Simulation summary

[mBEEF] rhombohedral Bi, (11-20) in-plane biaxial strain of -0.8%: density of states within about 0.2 eV of the Fermi energy = 0.076 states/eV per atom, energy relative to the unstrained structure = 0.933 meV per atom, average in-plane normal stress (+ tensile, − compressive) = -0.495 GPa
[HSE06] hexagonal LiB (space group P63/mmc), keeping the IrB lattice: density of states within about 0.2 eV of the Fermi energy = 0.367 states/eV per atom, mean Fermi velocity ⟨vF⟩ = 6.459 10⁵ m/s